DFT results

We ran Boltzmann equation in r²SCAN on LaCo3O6 (C2/m, monoclinic) (temperature: 300) and found that its average κL at 300 K (BTE, r2SCAN) is 29.49 W/(m K), its lowest directional κL at 300 K (r2SCAN) is 11.11 W/(m K), its lattice thermal conductivity anisotropy κ_max/κ_min at 300 K (r2SCAN) is 3.9, its mean fractional phonon linewidth ⟨Γ/ω⟩ at T = 300 K from r²SCAN is 0.6 % and its wave-like tunneling fraction of the lattice thermal conductivity at 300 K from the Boltzmann transport equation with r2SCAN is 1.17 %.
We ran Boltzmann equation in r²SCAN+rVV10 on InGaSe2 (P-6m2, hexagonal) (temperature: 300) and found that its average κL at 300 K (BTE, r2SCAN) is 9.25 W/(m K), its lowest directional κL at 300 K (r2SCAN, phonon BTE) is 0.86 W/(m K), its r2SCAN+rVV10 anisotropy ratio (max/min) of the lattice thermal conductivity at 300 K is 15.7, its mean relative phonon linewidth at 300 K (dispersion-corrected r2SCAN) is 0.8 % and its wave-like tunneling fraction of the lattice thermal conductivity at 300 K from the Boltzmann transport equation with r2SCAN is 0.53 %.